Calculated properties

* SnCaK2O4 (space group P2/m, #10), V_K^0 center (site 2 of 2), periodic cell with 32 atoms: DFT-PBEsol total spin moment per cell 0.952 μB, highest spin magnetic moment among all atomic sites 0.113 μB